Computed values

crystal & theory & remark & electron injection barrier [eV] & hole injection barrier [eV] \\
\hline
ZrC(100) (Fm$\bar{3}$m)/Bi$_{12}$GeO$_{20}$(100) (I23) interface & r2SCAN+rVV10 with HSE06 band edges & this method failed a lab check: a barrier's change between two metals on one substrate & 1.03 & 2.34 \\